First-principles data

[DFT (PBEsol)] NiPtAl2 in P4/mmm (remark: doubtful: the cell and its end members may not have kept one structure): mixing enthalpy with respect to Pm-3m NiAl and Pm-3m PtAl = 9.667 meV/atom
[DFT (PBEsol)] Al2GaN3 in P3m1, #156, -3% equibiaxial strain in (0001), other strain components zero: avg. NN distance rNN = 1.867 Å, shortest center-to-vertex distance in the Al coordination polyhedron = 1.861 Å, longest Al–neighbour distance in the first coordination sphere = 1.873 Å